Simulation summary

| crystal | symmetry | theory | result |
|---|---|---|---|
| zinc hexafluorotitanate | No. 225 | HSE06 | cell volume (32 atoms) 473.8 Å³; volume per atom 14.81 Å³ |
| BeZn2F6 | No. 21 | PBEsol | cell volume 333.2 Å³; number of atoms in the cell 18 |
| GaAl4PSb4 | R3m | PBEsol | cell volume (hexagonal axes) 818.8 Å³; number of atoms in the cell 30 |
| BiGaO3 | No. 12 | PBE | cell volume 276.9 Å³; number of atoms in the cell 20 |
| Zr2SbP | No. 194 | r²SCAN | cell volume (8 atoms) 170.4 Å³ |
| V3W5 | No. 166 | r²SCAN | cell volume (hexagonal axes) 356.9 Å³; number of formula units Z 3 |
| CaThNb2O8 | No. 82 | r²SCAN | cell volume (Z = 2) 315.6 Å³ |
| V4Co5Sb5 | No. 82 | r²SCAN | cell volume 468.3 Å³; number of formula units Z 2 |
| Mg15Si | No. 187 | r²SCAN | cell volume (Z = 1) 348.5 Å³; volume per atom 21.78 Å³ |
| Li3In3Bi2 | No. 166 | r²SCAN | cell volume (hexagonal axes) 1315 Å³; number of formula units Z 6 |
| Ti4WGe5Sb5 | Fmmm | r²SCAN | cell volume (Z = 8) 2344 Å³; volume per atom 19.53 Å³ |
| NiAu3 | No. 139 | EAM (force field) | cell volume 124.9 Å³; number of formula units Z 2 |
| BiSbTe2S | No. 160 | r2SCAN+D4 | cell volume (hexagonal axes, Z = 3) 468.3 Å³; volume per atom 31.22 Å³ |
| SnZrO3 | No. 221 | PBEsol | cell volume (5 atoms) 70.33 Å³; volume per atom 14.07 Å³ |
| TiRuSi | No. 62 | PBEsol | cell volume (Z = 4) 170.0 Å³ |
| Sr4Bi2O | I4/mmm | mBEEF | cell volume (14 atoms) 449.7 Å³; volume per atom 32.12 Å³ |
| Sc3AlN4 | No. 47 | AM05 | cell volume (8 atoms) 84.33 Å³; volume per atom 10.54 Å³ |
| lanthanum borate | No. 160 | r²SCAN | cell volume (hexagonal axes) 183.3 Å³; number of formula units Z 3 |
| chalcopyrite silver gallium telluride | - | PW91 | cell volume 514.4 Å³; number of atoms in the cell 16; volume per atom 32.15 Å³ |
| Ni3Cd3Te4 | No. 6 | PBEsol | cell volume (10 atoms) 221.2 Å³ |
| CaMgBi | I4/mmm | PBEsol | cell volume 330.6 Å³; number of formula units Z 4 |
| rock-salt hafnium mononitride | No. 225 | LDA | cell volume 89.10 Å³; number of formula units Z 4 |
| Rb2Se3 | No. 36 | PBEsol | cell volume 639.1 Å³; number of atoms in the cell 20 |
| YSi2TaO8 | No. 119 | PBE | cell volume 271.0 Å³; number of atoms in the cell 24 |
| NaLuO2 | R-3m | r2SCAN+rVV10 | cell volume (hexagonal axes, Z = 3) 154.7 Å³ |
| CaAuGaO4 | R3m | r²SCAN | cell volume (hexagonal axes) 257.5 Å³; number of formula units Z 3; volume per atom 12.26 Å³ |
| Hf5ZrSe8 | No. 1 | PET-MAD-S 1.6 (machine-learned potential) | cell volume 308.8 Å³; number of formula units Z 1 |
| Mg2ZnS3 | No. 164 | PBEsol | cell volume (6 atoms) 101.0 Å³ |
| ScWN3 | No. 40 | r²SCAN | cell volume 264.7 Å³; number of formula units Z 4; volume per atom 13.23 Å³ |
| CdAlSbSe | R3m | HSE06 | cell volume (hexagonal axes) 699.4 Å³; number of formula units Z 6 |
| SiGeC2 | No. 8 | PET-OMat-S (machine-learned potential) | cell volume (24 atoms) 271.6 Å³ |
| Sc4AsS3 | Cmmm | PBEsol | cell volume (16 atoms) 284.8 Å³ |